First-principles data

[r²SCAN] Fe1 N2 W1 in P6₃/mmc, no. 194: volume of the unit cell = 78.32 Å³, number of atoms in the cell = 8
[PBEsol] Be1 Te4 Zn3 in P4̄3m, no. 215: volume of the unit cell (8 atoms) = 210.0 Å³
[r²SCAN] C1 Sc1 Ta1 in P3̄m1, no. 164: volume of the unit cell (Z = 2) = 92.52 Å³
[LAK] PbSb2O6-type SrSb₂O₆: volume of the unit cell (9 atoms) = 132.0 Å³
[PBEsol] Sc3Pt2Au in P-3m1: volume of the unit cell (Z = 1) = 107.1 Å³
[r²SCAN] Ga3 Hf2 Lu2 N3 Ti2 in Cmc2₁, no. 36: volume of the unit cell (48 atoms) = 724.3 Å³
[r²SCAN+rVV10] CsNi8Bi8 in P4/m: volume of the unit cell = 401.7 Å³, number of formula units Z = 1, volume per atom = 23.63 Å³
[r²SCAN] AlB2-type ZrB₂ in P6/mmm, no. 191: volume of the unit cell = 30.85 Å³, number of atoms in the cell = 3
[r²SCAN] Cd2 F7 Rb3 in I4/mmm, no. 139: volume of the unit cell (Z = 2) = 441.4 Å³
[r²SCAN+rVV10] Br3 Sb1 Yb3 in Pm3̄m, no. 221: volume of the unit cell (7 atoms) = 214.3 Å³
[HSE06] Ba2Sb3AsP2 in P1: volume of the unit cell (8 atoms) = 247.1 Å³
[PBEsol] MnCo2Pd3Ni6 in Pm: volume of the unit cell = 141.2 Å³, number of formula units Z = 1, volume per atom = 11.77 Å³
[r²SCAN+rVV10] Se1 V1 Zr1 in I4/mmm, no. 139: volume of the unit cell = 197.5 Å³, number of formula units Z = 4
[r²SCAN+rVV10] Ba3 Cu2 Sb4 in C2/m, no. 12: volume of the unit cell (Z = 2) = 582.7 Å³, volume per atom = 32.37 Å³
[PET-OMAD-S (machine-learned potential)] Cd2 Mg1 Te4 Zn1 in P4̄2m, no. 111: volume of the unit cell = 258.9 Å³, number of formula units Z = 1
[r²SCAN+rVV10] TiGa2 in I41/amd: volume of the unit cell = 365.8 Å³, number of atoms in the cell = 24